Computed values

| Formula | Space group | Theory | Result |
|---|---|---|---|
| RuSbS | P21/c | PBEsol | unit cell volume 216.8 Å³; number of atoms in the cell 12; volume per atom 18.07 Å³ |
| NbC | P63/mmc | RPBE | cell volume 53.41 Å³; number of atoms in the cell 4; volume per atom 13.35 Å³ |
| Ge₂Si | Cmcm, #63 | r²SCAN | unit cell volume (24 atoms) 523.4 Å³ |
| Y5B | Cmcm | r²SCAN | cell volume V 672.7 Å³; number of formula units Z 4 |
| ScLuN₂ | Cmmm, #65 | PBEsol | cell volume (24 atoms) 290.0 Å³ |
| C₁₂H₁₉N₅O₂ | P-1, #2 | r2SCAN+rVV10 | cell volume (76 atoms) 592.8 Å³ |
| YCo2Pb2 | I4/mmm | PBE | conventional cell volume (Z = 2) 212.7 Å³; volume per atom 21.27 Å³ |
| CdPb₄Se₅ | R-3m, #166 | r²SCAN | volume of the conventional unit cell (hexagonal axes) 842.0 Å³; number of atoms in the cell 30 |